DFT results

RuZr3N4 [I4/mmm] was studied in GGA-PBE, where its conventional cell volume (Z = 2) equals 186.8 Å³ and its volume per atom equals 11.68 Å³.
SbSBr [Pnma] was studied in PBE0, where its conventional cell volume (Z = 4) equals 355.3 Å³ and its volume per atom equals 29.61 Å³.
LiMnCo<sub>2</sub> [Fm-3m] was studied in r²SCAN, where its conventional cell volume (Z = 4) equals 179.8 Å³.
half-Heusler VRuSb was studied in r2SCAN+rVV10, where its conventional cell volume (Z = 4) equals 215.0 Å³.